Computed values

| formula | symmetry | method | result |
|---|---|---|---|
| KSb5S8 | Pc | r2SCAN+rVV10 | per-atom electron population of the occupied K(3p) states 6.0; occupied K 3p band centre relative to the VBM -13.00 eV; per-atom electron population of the occupied Sb(5s) states 1.8; occupied Sb 5s band centre relative to the VBM -8.12 eV; per-atom electron population of the occupied Sb(5p) states 2.4; per-atom electron population of the occupied S(3p) states 4.6 |
| Ba2Ag3Au4In | P-4m2, tetragonal | DFT-r2SCAN | per-atom electron population of the occupied In(5s) states 1.6; occupied In 5s band centre relative to E_F -5.29 eV; per-atom electron population of the occupied In(5p) states 2.5; occupied In 5p band centre relative to E_F -2.73 eV |
| K2ThF6 | Immm, orthorhombic | DFT-r2SCAN | per-atom electron population of the occupied K(3p) states 6.0; occupied K 3p band centre relative to the VBM -8.86 eV; per-atom electron population of the occupied Th(6d) states 1.1; occupied Th 6d band centre relative to the VBM -2.02 eV; per-atom electron population of the occupied Th(5f) states 0.6; occupied Th 5f band centre relative to the VBM -0.98 eV |
| C5H4N2O3S2 | P-1, triclinic | r2SCAN+rVV10 | per-atom electron population of the occupied C(2p) states 2.2; occupied C 2p band centre relative to the VBM -6.14 eV; per-atom electron population of the occupied H(1s) states 0.5; occupied H 1s band centre relative to the VBM -8.13 eV; per-atom electron population of the occupied O(2p) states 4.6; occupied O 2p band centre relative to the VBM -3.56 eV |
| ordered Rb1.5K1.5Bi | P3m1, trigonal | r2SCAN+rVV10 | per-atom electron population of the occupied Rb(4p) states 6.0; occupied Rb 4p band centre relative to the VBM -12.13 eV; per-atom electron population of the occupied K(3p) states 6.0; occupied K 3p band centre relative to the VBM -15.12 eV; per-atom electron population of the occupied Bi(6s) states 1.8; occupied Bi 6s band centre relative to the VBM -8.98 eV |
| BaTiNb2O8 | C2/m | DFT-r2SCAN | per-atom electron population of the occupied O(2p) states 4.9; occupied O 2p band centre relative to the VBM -1.77 eV |
| KThF5 | C2/c, monoclinic | DFT-r2SCAN | per-atom electron population of the occupied K(3p) states 6.0; occupied K 3p band centre relative to the VBM -8.99 eV; per-atom electron population of the occupied Th(6d) states 1.1; occupied Th 6d band centre relative to the VBM -2.29 eV; per-atom electron population of the occupied Th(5f) states 0.6; occupied Th 5f band centre relative to the VBM -1.31 eV |
| rocksalt KCl | - | r2SCAN+rVV10 | per-atom electron population of the occupied K(3p) states 6.0; occupied K 3p band centre relative to the VBM -10.80 eV; per-atom electron population of the occupied Cl(3p) states 5.8; occupied Cl 3p band centre relative to the VBM -0.44 eV |
| Ba2MgAsP | Cmc2_1, orthorhombic | r2SCAN+rVV10 | per-atom electron population of the occupied P(3p) states 5.0; occupied P 3p band centre relative to the VBM -1.10 eV |
| Ni12AlSn3 | P4/mmm, tetragonal | DFT-r2SCAN | per-atom electron population of the occupied Ni(3d) states 8.9; occupied Ni 3d band centre relative to E_F -1.82 eV; per-atom electron population of the occupied Al(3p) states 2.4; occupied Al 3p band centre relative to E_F -4.25 eV; per-atom electron population of the occupied Sn(5s) states 1.5; occupied Sn 5s band centre relative to E_F -8.48 eV |
| La2RuIrIn4 | Amm2 | DFT-r2SCAN | per-atom electron population of the occupied La(5d) states 2.1; occupied La 5d band centre relative to E_F -2.80 eV; per-atom electron population of the occupied La(4f) states 0.3; occupied La 4f band centre relative to E_F -1.70 eV; per-atom electron population of the occupied Ru(4d) states 7.5; occupied Ru 4d band centre relative to E_F -1.97 eV |
| YSc5 | R32, rhombohedral | DFT-r2SCAN | per-atom electron population of the occupied Y(4d) states 2.4; occupied Y 4d band centre relative to E_F -1.14 eV; per-atom electron population of the occupied Sc(3d) states 1.8; occupied Sc 3d band centre relative to E_F -0.93 eV |
| Ti3O5(SeO3) | P1, triclinic | DFT-r2SCAN | per-atom electron population of the occupied Ti(3d) states 2.0; occupied Ti 3d band centre relative to the VBM -3.09 eV; per-atom electron population of the occupied Se(4p) states 2.1; occupied Se 4p band centre relative to the VBM -4.72 eV; per-atom electron population of the occupied O(2p) states 4.8; occupied O 2p band centre relative to the VBM -2.39 eV |
| Rb3Ca2PaO6 | C2/m, monoclinic | DFT-r2SCAN | per-atom electron population of the occupied O(2p) states 5.1; occupied O 2p band centre relative to the VBM -1.24 eV |
| CsV2O5 | P2_1/c, monoclinic | r2SCAN+U | per-atom electron population of the occupied Cs(5p) states 6.0; occupied Cs 5p band centre relative to the VBM -7.52 eV; per-atom electron population of the occupied V(3d) states 3.0; occupied V 3d band centre relative to the VBM -4.10 eV; per-atom electron population of the occupied O(2p) states 4.8; occupied O 2p band centre relative to the VBM -3.71 eV |
| V3AsTe3 | P6_3/m, hexagonal | DFT-r2SCAN | per-atom electron population of the occupied V(3d) states 3.9; occupied V 3d band centre relative to the VBM -1.72 eV; per-atom electron population of the occupied As(4s) states 1.6; occupied As 4s band centre relative to the VBM -11.33 eV; per-atom electron population of the occupied As(4p) states 3.9; occupied As 4p band centre relative to the VBM -3.46 eV |